First-principles data

At the DFT (r2SCAN) level, ordered Mg₀.₂Zn₀.₈S (I-4, tetragonal) shows an average volume per atom of 20.2 A^3/atom.